With MACE-MPA-0+D3(BJ) (machine-learned potential), we obtain for HfZr₃S₆Se₂ in R3̄m, no. 166 (remark: without LO-TO splitting) a highest-frequency Γ mode without LO–TO splitting of 318 cm⁻¹.
With DFT-r2SCAN, we obtain for Nb₄B₂SnTe in P6̄m2, no. 187 (-1.2% uniaxial strain along [11-20]) (remark: without LO-TO splitting) a highest-frequency Γ mode without LO–TO splitting of 628 cm⁻¹.
Calculations on LaCuGa₂ in R3̄m, no. 166 (on the lattice of LaAuGa2) with DFT-r2SCAN (remark: without LO-TO splitting) yield a highest-frequency Γ mode without LO–TO splitting of 162 cm⁻¹.
With PET-MAD-S 1.6 (machine-learned potential), we obtain for In₃Ga₂AsBi₄ in R3m, no. 160 (remark: without LO-TO splitting) a highest-frequency Γ mode without LO–TO splitting of 235 cm⁻¹.
With EAM (force field), we obtain for Ti₃Pt₂Cu₂Al in Pmm2, no. 25 (remark: without LO-TO splitting) a highest-frequency Γ mode without LO–TO splitting of 282 cm⁻¹.
With PET-OMat-S (machine-learned potential), we obtain for Ti6CrOsRu4 in Immm (remark: without LO-TO splitting) a highest-frequency Γ mode without LO–TO splitting of 323 cm⁻¹.
Calculations on GaAlAsBi in P3m1, no. 156 with DFT-PBEsol (remark: without LO-TO splitting) yield a highest-frequency Γ mode without LO–TO splitting of 341 cm⁻¹.
With DFT-r2SCAN, we obtain for LaAgCdSb₂ in P3m1, no. 156 (at 2 GPa) (remark: without LO-TO splitting) a highest-frequency Γ mode without LO–TO splitting of 151 cm⁻¹.